DFT results

rhombohedral ordered In0.6Al0.4As0.8Sb0.2 (#160) / PET-OMat-S (machine-learned potential) / wavenumber of the lowest-lying optical phonon at the Brillouin zone centre (negative if imaginary) 31.31 cm-1
tetragonal MgZr2Rh3 (#123) / PET-OMat-S (machine-learned potential) / wavenumber of the lowest-lying optical phonon at the Brillouin zone centre (negative if imaginary) 77.35 cm-1
tetragonal Au6Ag (#123) / hybrid DFT (HSE06) / wavenumber of the lowest-lying optical phonon at the Brillouin zone centre (negative if imaginary) 49.48 cm-1
In2GaB6 (R-3m) / DFT (r2SCAN) (remark: doubtful) / wavenumber of the lowest-lying optical phonon at the Brillouin zone centre (negative if imaginary) -64.47 cm-1
Na2ScBiS4 (P2/m) / DFT (r2SCAN) / wavenumber of the lowest-lying optical phonon at the Brillouin zone centre (negative if imaginary) 75.20 cm-1 / average ε_∞ 6.433 / polarization-averaged long-wavelength refractive index 2.536
Hg5Se2Te3 (R3m), +1.5% uniaxial strain along [1-100] / Stillinger-Weber (force field) / wavenumber of the lowest-lying optical phonon at the Brillouin zone centre (negative if imaginary) 22.48 cm-1
rhombohedral In3Al2N3Sb2 (#160) / DFT (r2SCAN) / wavenumber of the lowest-lying optical phonon at the Brillouin zone centre (negative if imaginary) 20.26 cm-1
RaSrMgMoO6 (F-43m) / DFT (PBEsol) / wavenumber of the lowest-lying optical phonon at the Brillouin zone centre (negative if imaginary) -37.24 cm-1 / average ε_∞ 4.931 / polarization-averaged long-wavelength refractive index 2.220 / n_e − n_o 0.000
monoclinic FeCr2S4 (#12), -0.8% biaxial strain in the (001) plane / DFT (PBEsol) / wavenumber of the lowest-lying optical phonon at the Brillouin zone centre (negative if imaginary) 140.0 cm-1
monoclinic LiC2S2 (#12) / MACE-MPA-0 (machine-learned potential) / wavenumber of the lowest-lying optical phonon at the Brillouin zone centre (negative if imaginary) 48.44 cm-1
cubic CaIn2O4 (#227), -3.6% biaxial strain in the (001) plane, other dimensions held / DFT (PBEsol) / wavenumber of the lowest-lying optical phonon at the Brillouin zone centre (negative if imaginary) 76.18 cm-1
SrLuSb (I4/mmm) / hybrid DFT (HSE06) / wavenumber of the lowest-lying optical phonon at the Brillouin zone centre (negative if imaginary) 72.51 cm-1